formula, space group, method, compression modulus [GPa]
MgAl4O7, "C2/c, monoclinic", DFT-r2SCAN, 141
SrV(AsO4)2, "C2/m, monoclinic", r²SCAN+U, 64
CaScNi4, F-43m, DFT-r2SCAN, 127
Mg8CuZn4, I4/m, DFT-r2SCAN, 49